Calculated properties

HSE06 run on monoclinic AgF6HfRb (Cc) finished: calculated Eg (direct) = 5.53 eV
HSE06 run on NbS3-I (P-1) finished: calculated Eg (direct) = 1.40 eV; vs measured: NbS3 (type II, P21/m): band gap 0.38 eV (Peierls (CDW) gap 2Δ, below the Peierls transition, resistivity)
HSE06 run on hexagonal AgI2PSr2 (P63/mmc) finished: calculated Eg (direct) = 1.70 eV
HSE06 run on orthorhombic K2NbP2 (Ibam) finished: calculated Eg (direct) = 0.82 eV
HSE06 run on tetragonal CsSbSr (P4/nmm) finished: calculated Eg (direct) = 2.06 eV
HSE06 run on CaPa2N4 (P2/m) finished: calculated Eg (direct) = 3.01 eV, calculated fundamental gap including spin–orbit effects = 2.28 eV
HSE06 run on hexagonal As4IKO6 (P6/mmm) finished: calculated Eg (direct) = 4.19 eV
HSE06 run on monoclinic F4LiOP (C2/c) finished: calculated Eg (direct) = 8.23 eV, mass per unit volume = 2.71 g/cm³
r2SCAN run on BeH3K perovskite finished: calculated Eg (direct) = 3.96 eV
HSE06 run on orthorhombic AsCaNa (Pnma) finished: calculated Eg (direct) = 1.79 eV
HSE06 run on orthorhombic Au2H6KNa (Cmme) finished: calculated Eg (direct) = 1.82 eV
r2SCAN run on monoclinic Ac2AuMgO6 (C2/m) finished: calculated Eg (direct) = 1.02 eV
HSE06 run on rhombohedral CuTe4YZn2 (R3m) finished: calculated Eg (direct) = 1.80 eV
HSE06 run on trigonal GdCmO3 (P3m1) finished: calculated Eg (direct) = 5.00 eV
HSE06 run on rhombohedral BLiMgN2 (R3m) finished: calculated Eg (direct) = 4.19 eV
HSE06 run on monoclinic Ge2SeTe (P21/m) finished: calculated Eg (direct) = 1.10 eV